First-principles data

The Mössbauer hyperfine parameters of 237Np in cubic Np3AgRb4O12 (space group Im-3m, No. 229) was studied in DFT-r2SCAN, where its isomer shift against NpAl2 (Np) equals -62 mm/s.